CoPdAu2Sn4 (No. 12), (100) plane strained biaxially by -2.4%, remaining dimensions unchanged | PBEsol+DMFT | linear specific heat coefficient γ: 11.016 mJ/(mol K²)
NiAuBi3 (No. 11) | r2SCAN+rVV10 | hull distance: 14 meV per atom | E_coh: 3.26 eV per atom | total DOS at the Fermi energy: 0.42 per eV per atom | unrenormalized Sommerfeld coefficient γ0: 5.00 mJ/(mol K²) | volumetric mass density: 12.01 g cm⁻³ | DFT+SOC formation energy: 0.063 eV per atom
Sb8Te9 (No. 166) | r2SCAN+rVV10 | vibrational entropy at 50 K: 163 J/(mol K) | vibrational entropy at 100 K: 381 J/(mol K) | vibrational entropy at 200 K: 651 J/(mol K) | vibrational entropy at 298 K: 816 J/(mol K) | vibrational entropy at 600 K: 1110 J/(mol K) | vibrational entropy at 1000 K: 1326 J/(mol K)
ruthenium aluminide (RuAl) (No. 198) | PBEsol+DMFT | linear specific heat coefficient γ: 4.350 mJ/(mol K²)
BaPd4Si4 (No. 87) | r2SCAN | hull distance: 0.0 meV per atom | E_coh: 4.78 eV per atom | total DOS at the Fermi energy: 0.17 per eV per atom | unrenormalized Sommerfeld coefficient γ0: 3.60 mJ/(mol K²) | volumetric mass density: 6.81 g cm⁻³
Y6CoGa2 (No. 189) | r2SCAN | hull distance: 70 meV per atom | E_coh: 4.23 eV per atom | total DOS at the Fermi energy: 0.86 per eV per atom | unrenormalized Sommerfeld coefficient γ0: 18.18 mJ/(mol K²) | volumetric mass density: 5.25 g cm⁻³
Nb3Ir (Pm-3n) | r2SCAN | orientation-averaged linear thermal expansion coefficient αL(300 K): 5.343 10⁻⁶/K | Grüneisen coefficient at a temperature of 300 K: 1.611 | isobaric heat capacity at 300 K: 96.72 J/(mol K) | 298.15 K entropy: 131.80 J/(mol K)
tetragonal BaCoS2 | PBEsol+DMFT | linear specific heat coefficient γ: 22.748 mJ/(mol K²)
NbCoNiAl (No. 216), biaxially strained by -1% in the (001) plane | PBEsol+DMFT | linear specific heat coefficient γ: 17.788 mJ/(mol K²)
BiGa3(BO3)4 (R32) | r2SCAN | vibrational entropy at 50 K: 16 J/(mol K) | vibrational entropy at 100 K: 66 J/(mol K) | vibrational entropy at 200 K: 188 J/(mol K) | vibrational entropy at 298 K: 300 J/(mol K) | vibrational entropy at 600 K: 560 J/(mol K) | vibrational entropy at 1000 K: 788 J/(mol K)
La2ScAu3Ga4 (No. 115) | r2SCAN | hull distance: 76 meV per atom | E_coh: 4.11 eV per atom | total DOS at the Fermi energy: 0.53 per eV per atom | unrenormalized Sommerfeld coefficient γ0: 12.4 mJ/(mol K²) | volumetric mass density: 9.24 g cm⁻³ | DFT+SOC formation energy: -0.781 eV per atom
vanadium digermanide (VGe2) (No. 180) | PBEsol+DMFT | linear specific heat coefficient γ: 8.187 mJ/(mol K²)